First-principles data

| Formula | Functional | Relative energy (diamond lattice taken as zero) [meV per atom] |
|---|---|---|
| 3R graphite (C) | r2SCAN+rVV10 | -67.53 |